DFT results

At the r2SCAN level, TiSb$_2$ [#140] shows a volume of the conventional unit cell of 260.2 Å³, a number of formula units Z of 4 and a volume per atom of 21.68 Å³.

According to SevenNet-l3i5+D3(BJ) (machine-learned potential), HgAgPSe$_4$ [#7] has a unit cell volume (14 atoms) of 336.2 Å³.

At the r2SCAN level, Fe3Si5 [P-4n2] shows a cell volume of 372.8 Å³ and a number of atoms in the cell of 32.

At the HSE06 level, La$_2$Ba$_2$SbAs [#63] shows a unit cell volume of 870.4 Å³ and a number of formula units Z of 4.

At the PBEsol level, Sn$_2$Ca$_2$SrBa [#31] shows a unit cell volume of 422.4 Å³ and a number of atoms in the cell of 12.

At the PBEsol level, TiNiLa$_2$O$_6$ [#225] shows a volume of the conventional unit cell of 464.3 Å³ and a number of atoms in the cell of 40.

According to r²SCAN+rVV10, CdNd$_2$Sb$_4$ [#115] has a unit cell volume (7 atoms) of 203.2 Å³.

At the LDA level, 1T-TiSe$_2$ shows a cell volume of 59.46 Å³ and a number of atoms in the cell of 3.

At the r²SCAN+rVV10 level, PbCd$_3$Ca$_4$ [#229] shows a volume of the conventional unit cell of 441.3 Å³ and a number of atoms in the cell of 16.

At the PET-MAD-S 1.6 (machine-learned potential) level, YLaO$_3$ [#148] shows a unit-cell volume (hexagonal axes, 30 atoms) of 480.4 Å³.

According to r²SCAN+rVV10, K$_5$RbSi$_{12}$O$_{27}$ [#150] has a unit-cell volume of 764.1 Å³ and a number of formula units Z of 1.

At the PBEsol level, SnGe$_5$Se$_6$ [#6] shows a cell volume V (Z = 1) of 274.0 Å³.

According to r2SCAN, BaRu2AsP [P4/mmm] has a unit-cell volume (Z = 2) of 207.2 Å³.

According to PBEsol, BiSnIn [#107] has a unit cell volume of 165.5 Å³, a number of formula units Z of 2 and a volume per atom of 27.58 Å³.

According to PBEsol, AlCoLa [#14] has a conventional cell volume of 242.4 Å³ and a number of formula units Z of 4.

According to PET-MAD-S 1.6 (machine-learned potential), PdFrS$_2$ [#63] (remark: doubtful: it relaxed to a cell whose proportions differ from the given one's by over 8%) has a unit cell volume of 579.8 Å³ and a number of formula units Z of 4.

According to PET-OMAD-S+D3(BJ) (machine-learned potential), α-Si$_3$N$_4$ has a conventional cell volume of 291.1 Å³ and a number of atoms in the cell of 28.

At the r²SCAN+U level, SnMnCs$_2$O$_4$ [#82] shows a volume of the unit cell of 326.2 Å³ and a number of formula units Z of 2.

At the PBE level, hexagonal close-packed Os shows a cell volume V of 28.56 Å³ and a number of atoms in the cell of 2.

According to r2SCAN, AgZn5Ga4 [R-3m] has a unit cell volume (hexagonal axes) of 480.1 Å³ and a number of atoms in the cell of 30.

According to MACE-MPA-0 (machine-learned potential), Co$_3$LuB$_2$ [#191] has a unit cell volume of 63.62 Å³ and a number of atoms in the cell of 6.

At the rev-vdW-DF2 level, InAlN$_2$ [#11] shows a volume of the unit cell of 131.2 Å³, a number of formula units Z of 2 and a volume per atom of 16.40 Å³.

At the r²SCAN+rVV10 level, Sr$_3$P$_2$H$_4$ [#166] shows a cell volume V (hexagonal axes) of 533.0 Å³ and a number of formula units Z of 3.

At the r2SCAN level, Ba3CrO6 [R-3] shows a conventional cell volume (hexagonal axes, 60 atoms) of 1043 Å³.